{"compound": "Pb₅S₂Se₃", "space_group": "Immm", "method": "DFT (LDA)", "remark": "doubtful: the gap is so narrow that the bands may be inverted", "directionally averaged hole effective mass (harmonic mean) [m_e]": 0.105}
{"compound": "inverse trirutile WV₂O₆", "system": "(110)-oriented surface, 3 O termination above V₄W₂O₆", "method": "r²SCAN+U", "E − E_VBM of occupied surface states [eV]": 0.41, "mean of the two principal surface stresses (tension positive) [N/m]": 1.3}
{"compound": "Sr7CaIr2O12", "space_group": "R32", "method": "DFT-r2SCAN", "principal component of the electric field gradient at the calcium site [×10²¹ V/m²]": -5.65, "η of the EFG at Ca": 0.07, "Ca quadrupolar coupling constant CQ (absolute value) [MHz]": 5.57, "frequency of the uppermost Ca NQR line [MHz]": 1.19}
{"compound": "Cs2VW3O12", "space_group": "R-3m", "method": "r²SCAN+U", "formation energy per atom [eV/atom]": -2.34}
{"compound": "Rh(001)/corundum-structured In₂O₃(0001) interface", "method": "r²SCAN+rVV10 with HSE06 band edges", "n-type barrier height [eV]": -0.17}
{"compound": "AgScS2", "space_group": "R3m", "method": "DFT-r2SCAN", "electron effective mass mn* (density of states) [m_e]": 3.9, "effective conduction band density of states (300 K) [cm⁻³]": 1.9e+20, "splitting between the lowest and second-lowest conduction bands [eV]": 1.36, "effective mass of a hole (m*h) [m_e]": 0.89, "mdh* [m_e]": 4.1, "effective DOS Nv (T = 300 K) [cm⁻³]": 2.1e+20}
{"compound": "Cu2O", "space_group": "Pn-3m", "method": "DFT-r2SCAN", "wavenumber of the most intense infrared band [cm^-1]": 646, "integrated intensity of the strongest infrared absorption band [km/mol]": 588, "total IR intensity [km/mol]": 601, "highest longitudinal-optic (LO) polar mode frequency [cm^-1]": 670}
{"compound": "NiRu₂Nb", "space_group": "P4/mmm", "method": "MACE-MPA-0 (machine-learned potential)", "bulk modulus B0 [GPa]": 257}